Simulation summary

We ran HSE06 on Ag2FeSnSeS3 (space group Pmn21) (remark: not the ground state) and found that its magnetic moment is 4.0 μB/formula unit.
When Cs2CuHgO3 (space group Imma) is calculated with r²SCAN, the magnetic moment is 0.10 μB/formula unit.